crystal & symmetry & method & remark & formation energy from the elements [eV/atom] & experiment \\
\hline
Sc3Pd2In3 & P-62m & r2SCAN & - & -0.76 & - \\
F7HfSm & P2_1, no. 4 & r2SCAN & - & -4.26 & - \\
GeIrLa2 & P2_1/m, no. 11 & r2SCAN & - & -0.85 & - \\
half-Heusler TiNiSn & F-43m & r2SCAN & - & -0.58 & - \\
Co4GaSn3 & Pmmm & AM05 & doubtful: it includes the strain energy of another functional's geometry & -0.02 & - \\
AgSbSe2 (silver antimony selenide) & Pnma, no. 62 & r2SCAN+rVV10 & - & -0.20 & AgSbSe2 (Fm-3m): formation enthalpy = -91 kJ/mol (298 K, EMF) \\
C4H14Ga2N2Se5 & C2/c, no. 15 & r2SCAN+rVV10 & - & -0.33 & - \\
InRh2Si & Cmcm, no. 63 & r2SCAN & - & -0.66 & - \\
AuGePr & P6_3mc, no. 186 & r2SCAN & - & -0.93 & - \\
rhombohedral Bi2Se3 & R-3m & vdW-DF-cx & - & -0.38 & formation enthalpy = -140 kJ/mol, or -0.29 eV/atom (tetradymite type, 273 K) \\
AcCdF8Na2 & Pmmm, no. 47 & r2SCAN & - & -3.05 & - \\
C3Sn2 & Imma, no. 74 & rVV10 & - & 0.98 & - \\